r2SCAN gives Pd3Sn on InP(001) an interfacial energy σ of 0.20 J/m^2. r2SCAN predicts that ZnSe(001) contacted by Sc has an interfacial energy σ of -2.45 J/m^2. r2SCAN gives Ni3B on ZnTe(110) an interfacial energy σ of 1.41 J/m^2. r2SCAN gives BAs(001) contacted by TiAl an interfacial energy σ of 0.94 J/m^2. r2SCAN predicts that GaN(10$\bar{1}$0) contacted by LaGe has an interfacial energy σ of 0.78 J/m^2. r2SCAN gives 4H-SiC(000$\bar{1}$) contacted by PdSb$_{2}$ an interfacial energy σ of 1.76 J/m^2. r2SCAN gives Si(111) contacted by Pt$_{2}$Si, with segregated In an interfacial energy σ of 0.55 J/m^2. r2SCAN gives Si(001) contacted by Rh an interfacial energy σ of -3.94 J/m^2. r2SCAN gives AlGaAs$_{2}$(001) contacted by Bi an interfacial energy σ of 0.70 J/m^2. r2SCAN predicts that HfW2 on 6H-SiC(000-1) has an interfacial energy σ of 0.59 J/m^2. r2SCAN predicts that Ga$_{2}$AsSb(001) contacted by Bi has an interfacial energy σ of 0.54 J/m^2. r2SCAN gives diamond(001) contacted by LaSn$_{3}$ an interfacial energy σ of 3.76 J/m^2. r2SCAN predicts that AlGaN$_{2}$(10$\bar{1}$0) contacted by WB$_{2}$ has an interfacial energy σ of 2.04 J/m^2. r2SCAN gives SiGe(110) contacted by Sc$_{2}$Sb an interfacial energy σ of 0.02 J/m^2. r2SCAN predicts that GaN(10$\bar{1}$0) contacted by CrP$_{2}$ has an interfacial energy σ of 1.69 J/m^2. r2SCAN gives GaN(10$\bar{1}$0) contacted by YAu an interfacial energy σ of -0.23 J/m^2.